Q: What does PBEsol+DMFT give for MoCo4Pt in F-43m (+3% biaxial strain in the (001) plane, other dimensions held)?
A: The maximum PM-phase persistent d-shell moment is 0.580 Bohr magnetons, the largest instantaneous d-shell magnetic moment is 1.821 Bohr magnetons and the quasi-particle mass in units of the bare band mass is 1.820.

Q: What does r²SCAN give for RbAuS2 in P4/mbm?
A: The volume per atom is 27 Å³/atom.

Q: What does r²SCAN give for Ta3Sb(PO4)6 in R3?
A: The E above hull is 0.0 meV/atom, the cohesive energy Ec is 5.93 eV atom⁻¹, the mass density is 4.17 g/cm3 and the energy of formation including the spin-orbit interaction is -2.547 eV atom⁻¹.

Q: What does r2SCAN+rVV10 give for ordered Ba0.5Sr0.5Te2 in P4/nbm?
A: The shear modulus μ is 20.5 GPa, the Young's modulus of elasticity is 51.4 GPa, the Poisson's ratio σ is 0.26, the mass density is 5.58 g/cm3, the bulk modulus −V(∂P/∂V) is 34.8 GPa and the AU is 0.83.

Task: estimate the GGA-PBEsol result for NdPd2Pb2 in I4/mmm (remark: not the ground state; doubtful: a reported test of magnetic order or of stability may not show what is said of it).
Answer: magnetization M 0.7 μB/atom

Q: What does PBEsol, with the gap widened to HSE06's give for rock-salt BaO in Fm-3m (carriers: electrons)?
A: The electronic dielectric constant with a scissor shift to the HSE06 band gap is 3.7 and the static relative permittivity εr with the bandgap opened to match HSE06 is 158.8.

Q: What does HSE give for the (110) facet of lead zirconate titanate 50/50 in I4mm (terminated by ZrTiO4 over Pb2O2, from the bulk band edges)?
A: The valence band maximum below the vacuum level is 5.6 eV.

Task: estimate the LDA result for Ca2AlTaO6 in Fm-3m (remark: doubtful: it includes the strain energy of another functional's geometry).
Answer: E_f -3.5 eV atom⁻¹

Q: What does r²SCAN give for ZrPdGa2 in P4/mmm?
A: The imaginary dielectric function ε2 (interband only) at 3 eV is 15 and the imaginary dielectric function ε2 (interband only) at 5 eV is 10.

Task: estimate the LDA result for a neutral vacant Se site (2-fold site) in PbSe3 in Pnma (32-atom cell, Pb-rich) (remark: doubtful: it includes the strain energy of another functional's geometry).
Answer: formation energy E_f 0.7 eV

Q: What does r²SCAN give for ullmannite-type IrSbSe in P213?
A: The Se 4p orbital occupancy per atom is 4.4 and the occupied Se 4p band centre relative to the VBM is -3.78 eV.

Q: What does r2SCAN+rVV10 give for C4N2S2BrCl in Pnma?
A: The Cl quadrupolar coupling constant CQ (absolute value) is 72.7 MHz and the highest ν_NQR(Cl) is 36.5 MHz.

Q: What does r²SCAN give for the interface between TaB2 and GaN(000-1)?
A: The interface energy is 0.01 J/m².

Q: What does r²SCAN give for Fe4ZnN in C2/c?
A: The electric field gradient Vzz at Zn is 1.69 ×10²¹ V/m², the electric field gradient asymmetry η at the zinc nucleus is 0.51, the Zn quadrupolar coupling constant CQ (absolute value) is 5.00 MHz, the highest ν_NQR(Zn) is 1.43 MHz, the electric field gradient Vzz at N is -1.33 ×10²¹ V/m² and the electric field gradient asymmetry η at the nitrogen nucleus is 0.49.

Q: What does r²SCAN give for FeIr3Al2 in P-3m1?
A: The a-axis length is 4.245 Å, the lattice constant c is 5.181 Å, the mass density is 14.10 g/cm3, the average nearest-neighbor distance is 2.587 Å and the average distance from Fe to its 8 nearest neighbors is 2.598 Å.

Task: estimate the r2SCAN+rVV10 result for Rb2AgSrI5 in Cmc21.
Answer: electric field gradient Vzz at Ag 6.55 ×10²¹ V/m², electric field gradient asymmetry η at the silver nucleus 0.39, electric field gradient Vzz at Sr -2.02 ×10²¹ V/m², electric field gradient asymmetry η at the strontium nucleus 0.69, Sr quadrupolar coupling constant CQ (absolute value) 14.9 MHz and highest ν_NQR(Sr) 2.38 MHz